We ran r2SCAN+SOC on a neutral N interstitial defect (N_i) in TiPt6Ga (P4/mmm) (32-atom cell, from the pure elements) and found that its energy of formation is 2.6 eV.

When a neutral Cu vacancy in Ti5CuSb3 (P63/mcm) (Cu-rich) is calculated with DFT-r2SCAN, the energy of formation is 0.8 eV.

We ran DFT-r2SCAN on a neutral vacant O site (Va_O) in La2SiO5 (C2/c) (site 8f at 0.21 0.13 0.66, O-rich) and found that its energy of formation is 6.1 eV.

When a neutral vacant F site (Va_F) (site 1 of 2) in Li2PtF6 (P4_2/mnm) (36-atom cell, from the pure elements) is calculated with SevenNet-0 (machine-learned potential), the energy of formation is 2.3 eV.

When the neutral Ru self-interstitial (Ru_i) in Y3Ru3Zn8 (C2/m) (28-atom cell, from the pure elements) is calculated with DFT-PBEsol, the energy of formation is 1.0 eV.

When a neutral Zr vacancy in Zr5CuSn3 (P63/mcm) (site 6g at 0.26 0 0.25, Zr-rich) is calculated with DFT-r2SCAN, the energy of formation is 2.1 eV.

We ran DFT (LDA) on a neutral O interstitial in Y6IrO12 (R-3) (38-atom cell, from the pure elements) (remark: doubtful: it includes the strain energy of another functional's geometry) and found that its energy of formation is 0.4 eV.

When a neutral Rh vacancy in Er2RhSi3 (P63/mmc) (Rh-rich) is calculated with DFT-r2SCAN, the energy of formation is 2.8 eV.

We ran DFT-r2SCAN on a neutral vacant Ca site (Va_Ca) (12-fold site) in Ca2La2Ru (P4/mmm) (30-atom cell, from the pure elements) and found that its energy of formation is 0.9 eV.

We ran DFT-r2SCAN on a neutral vacant Rh site (Va_Rh) in NiRhP (P4/nmm) (Rh-rich) and found that its energy of formation is 1.3 eV.

We ran PBEsol+D3(BJ) on a neutral Cu vacancy in chalcopyrite CuGaTe2 (I-42d) (32-atom cell, from the pure elements) (remark: doubtful: it includes the strain energy of another functional's geometry) and found that its energy of formation is 0.0 eV.

When a neutral Ta vacancy in Ta (Im-3m) (Ta-rich) is calculated with DFT-r2SCAN, the energy of formation is 3.1 eV. In experiments on Ta (bcc, Im-3m), the vacancy formation energy is 2.8 eV.

We ran DFT-PBEsol on a neutral Ga-on-Sc antisite (Ga_Sc) in ScHf2Ga9 (P4/mmm) (48-atom cell, from the pure elements) and found that its energy of formation is 3.1 eV.

We ran DFT-HSE06 on a neutral vacant In site (Va_In) (site 1 of 4) in CaLa2In9 (P4/mmm) (24-atom cell, from the pure elements) (remark: doubtful: it includes the strain energy of another functional's geometry) and found that its energy of formation is 0.9 eV.

We ran r2SCAN+D3(BJ) on a neutral vacant Zn site (Va_Zn) (site 4 of 7) in MgZn7S4Se4 (P1) (32-atom cell, from the pure elements) (remark: doubtful: it includes the strain energy of another functional's geometry) and found that its energy of formation is 4.0 eV.

We ran r2SCAN+rVV10 on a neutral As vacancy in CuPdAsSe2 (Cmc21) (As-rich) and found that its energy of formation is 1.8 eV.

We ran DFT-r2SCAN on a neutral C-on-Si antisite (site 2 of 3) in Hf2WSi3C6 (P3m1) (36-atom cell, from the pure elements) and found that its energy of formation is 5.0 eV.

When a neutral Mo vacancy (next to 2 S, 1 Se and 3 Te) in Mo4S2Se3Te3 (P1) (24-atom cell, from the pure elements) is calculated with PET-MAD-S 1.6 (machine-learned potential) (remark: doubtful: it includes the strain energy of another functional's geometry), the energy of formation is 3.7 eV.

We ran DFT-r2SCAN on a neutral vacant O site (Va_O) in Ba2BiV3O11 (P2_1/c) (O-rich) and found that its energy of formation is 4.0 eV.

We ran vdW-DF3-opt1 on a neutral vacant In site (Va_In) (site 3 of 4) in Au3Ag5In4 (P3m1) (48-atom cell, from the pure elements) (remark: doubtful: it includes the strain energy of another functional's geometry) and found that its energy of formation is 0.4 eV.

We ran DFT-HSE06 on a neutral Zn-on-Ga antisite (Zn_Ga) in Mg3ZnGa4 (P-1) (32-atom cell, from the pure elements) (remark: doubtful: it includes the strain energy of another functional's geometry) and found that its energy of formation is 0.0 eV.

When a neutral H interstitial defect (H_i) in SrZrCu10 (Pmmm) (24-atom cell, from the pure elements) is calculated with vdW-DF-cx (remark: doubtful: it includes the strain energy of another functional's geometry), the energy of formation is -0.4 eV.

We ran DFT-PBEsol on a neutral vacant Te site (Va_Te) in Cd3ZnSe3Te (R3m) (32-atom cell, from the pure elements) and found that its energy of formation is 2.2 eV.

When a neutral vacant Hf site (Va_Hf) (site 1 of 2) in Hf2ZrN2 (R3m) (35-atom cell, from the pure elements) is calculated with DFT-HSE06 (remark: doubtful: it includes the strain energy of another functional's geometry), the energy of formation is 3.2 eV.